Simulation summary

SG4 run on TiGa4O8 (C2/m, #12) finished: cell volume per atom = 11.2 A^3/atom
r²SCAN+rVV10 run on R-3m Pt3Te4(0001) on F-43m ZnSe(111)A finished: closest atomic contact across the interface = 2.84 Å, dipole potential step across the interface = -0.278 eV
r²SCAN+rVV10 run on a-Al0.39Si0.31Hf0.21Zr0.09O0.829N0.651 (remark: a learned potential made the glass; this method failed its lab check; its conductivities tend to be low) finished: thermal conductivity at 300 K from Allen-Feldman theory = 0.897 W m⁻¹ K⁻¹, heat diffusivity at 300 K = 0.396 mm²/s
r²SCAN+rVV10 run on SnSrBaSe4 (Ama2, #40) finished: mass density = 4.85 g/cm3
r²SCAN+U+rVV10 run on Fe2CuCl8 (C2/m, #12) finished: net spin moment = 0.00 μB per atom
hybrid DFT (HSE06) run on lecontite (NH4NaSO4·2H2O), (0 0 1) face, terminated by H over H and 2 O, from the bulk band edges finished: surface electron affinity χ = 0.87 eV
DFT (r2SCAN) run on Sr2Zn3Al2 (C2/m) finished: unsigned quadrupole coupling constant (QCC) of Al = 3.94 MHz, highest-frequency Al NQR line = 1.07 MHz
r²SCAN+rVV10 run on PtCdCl6 (P-31c, #163) finished: Cd root mean square displacement (1D RMSD) at 0 K = 0.047 Å, Pt root mean square displacement (1D RMSD) at 0 K = 0.035 Å, Cl root mean square displacement (1D RMSD) at 0 K = 0.060 Å
hybrid DFT (HSE06) run on Cu2MgSiSe0.417S3.583 (Pmn21, #31), randomly substituted solid solution finished: calculated electronic band gap E_g with SOC included = 2.95 eV, calculated bowing parameter b of the energy gap = 0.09 eV
r²SCAN+rVV10 run on film of Nb5Se4(100) [I4/m] on CdSe(110) [F-43m] finished: closest atomic contact across the interface = 2.69 Å, dipole potential step across the interface = -0.44 eV
DFT (r2SCAN) run on GaPtZrSc (Amm2, #38) finished: EFG tensor eigenvalue V_zz for Sc = 1.59 ×10²¹ V/m², η_Q(Sc) = 0.49, unsigned quadrupole coupling constant (QCC) of Sc = 8.44 MHz, highest-frequency Sc NQR line = 1.76 MHz, EFG tensor eigenvalue V_zz for Zr = 4.37 ×10²¹ V/m²
DFT (r2SCAN) run on EuRhF6 (P-1) finished: F 2p orbital occupancy per atom = 5.5, normalized first moment of the occupied F 2p projected density of states about the VBM = -4.26 eV
r²SCAN+rVV10 run on BaZn3Sb3 (P63/m) finished: DOS(E_F) = 0.38 per eV per atom
DFT (r2SCAN) run on Zr5Te (C2/m, #12) finished: minimum optical phonon frequency ω_min at the Γ point (imaginary modes negative) = 70.24 1/cm
DFT (r2SCAN) run on GdCN2Cl (P21/m, #11) finished: shortest C–N bond length = 1.21 Å, shortest Gd–N bond length = 2.45 Å, shortest Gd–Cl bond length = 2.89 Å
r²SCAN+rVV10 run on Bi4InLa2 (P-4m2, #115) finished: compression modulus = 50 GPa
DFT (r2SCAN) run on Sr2Cu3ZnSn4 (P-4m2), neutral Zn-on-Sn antisite (site 3 of 3), 30-atom cell, from the pure elements (remark: doubtful) finished: formation energy = 0.72 eV
MACE-MPA-0 (machine-learned potential) run on La2Ru2Zn (Immm) (remark: doubtful: the cell is unstable against strain in DFT) finished: compression modulus = 87 GPa
r²SCAN+U run on Ni3Rb2F8 (C2/m, #12) finished: average Bader volume of Rb = 26.1 Å³, average Bader volume of Ni = 9.1 Å³, average Bader volume of F = 14.8 Å³
r²SCAN shifted to the HSE06 gap run on NbInSr2O6 (Fm-3m, #225) finished: energy at which direct absorption first reaches 10 per micrometre = 5.57 eV, 589 nm absorption coefficient due to k-conserving transitions = 0.00 per μm, theoretical maximum power conversion efficiency of a 0.5 μm thick solar cell from direct absorption = 0.0 %
r²SCAN+U run on CaCr3P4O14 (P21/c, #14) finished: EFG tensor eigenvalue V_zz for Ca = -4.91 ×10²¹ V/m², η_Q(Ca) = 0.33, unsigned quadrupole coupling constant (QCC) of Ca = 4.84 MHz, highest-frequency Ca NQR line = 1.03 MHz
hybrid DFT (HSE06) run on BaCoSe2O6 (C2/c, #15) finished: calculated smallest direct gap = 4.14 eV
hybrid DFT (HSE06) run on PbMg2GeAs4 (I-4, #82) finished: calculated min. direct gap = 0.939 eV
DFT (r2SCAN) run on Mn2TiGa (Fm-3m) finished: 450 nm reflectance = 43 %, 550 nm reflectance = 49 %, 633 nm reflectance = 55 %, 650 nm reflectance = 55 %
r²SCAN+rVV10 run on AuIBr (P-1, #2) finished: shortest Au–Br bond length = 2.57 Å, shortest Au–I bond length = 2.66 Å
r²SCAN+rVV10 run on InSbS (C2/m, #12), evaluated at temperature T = 600 K finished: median speed of heat-carrying phonons along the lowest-κ direction = 0.80 km s⁻¹, κ-weighted median phonon lifetime for transport along the least conductive direction = 12 ps
DFT (r2SCAN) run on La2ScSbO7 (Imma), at 600 K finished: grain-interior phonon thermal conductivity parallel to a at 100 nm grain size = 1.6 W m⁻¹ K⁻¹, lattice thermal conductivity along the b axis within a single 100 nm grain = 1.9 W m⁻¹ K⁻¹, c-axis lattice thermal conductivity of a single 100 nm grain = 1.6 W m⁻¹ K⁻¹
SG4 run on omega-phase Ti, uniaxial strain ∥ [1-100]: +2.4% finished: mean Fermi velocity ⟨v_F⟩ = 2.099 10⁵ m/s, energy difference ΔE with respect to the unstrained lattice = 4.134 meV per atom, uniaxial normal stress (compression negative) = 3.864 GPa
TASK run on Pt2SiS6 (P-31m, #162) finished: calculated E_g,dir^TASK − E_g,fund^TASK = 0.04 eV
DFT (r2SCAN) run on AgPt(10-11) slab (R-3m, #166), 9.6-Å-thick slab finished: vacuum work function = 4.71 eV
DFT (r2SCAN) run on NiFe3B2 (Fmm2, #42) (remark: metallic, and in good metals electrons carry most of the heat) finished: ratio of bulk modulus to shear modulus = 1.74, longitudinal speed of sound = 7.58 km s⁻¹, transverse sound velocity = 4.33 km s⁻¹, mean acoustic wave velocity = 4.81 km s⁻¹, Θ_D = 688 K, theoretical minimum κ_L = 2.1 W m⁻¹ K⁻¹
DFT (r2SCAN) run on Pd3MgCa2 (R-3m, #166) finished: DOS(E_F) = 0.32 per eV per atom